At the r2SCAN level, bixbyite In2O3 shows a total spin moment per formula unit of 0.00 μB. According to AM05, low-temperature 4H-MnO3Sr (remark: not the ground state) has a total spin moment per formula unit of 3.00 μB. At the r2SCAN level, Br2Eu (space group Pnnm) shows a total spin moment per formula unit of 7.00 μB. At the r2SCAN level, Al3IrSi2Th3 (space group P-62m) shows a total spin moment per formula unit of 0.00 μB. At the r2SCAN+U+rVV10 level, NiO5Sn2 (space group Pmn2_1) shows a total spin moment per formula unit of 0.00 μB. At the r2SCAN+D4 level, Au2Cl4Pt (space group C2/m) shows a total spin moment per formula unit of 0.00 μB. According to r2SCAN, In3S6Y (space group R3) has a total spin moment per formula unit of 0.00 μB. According to PBE, CoGePt5Si2 (space group Pm) (remark: another spin order may be lower) has a total spin moment per formula unit of 0.68 μB. According to PBE, Ni2Cd6Zn5 (space group I-43m) has a total spin moment per formula unit of 0.00 μB. At the r2SCAN+rVV10 level, CaInN21OP12 (space group P2_1/m) shows a total spin moment per formula unit of 0.00 μB. At the r2SCAN level, Bi5K3O12 (space group I4mm) shows a total spin moment per formula unit of 0.00 μB. According to HSE06, CuLi3S2 (space group I-42d) has a total spin moment per formula unit of 0.00 μB.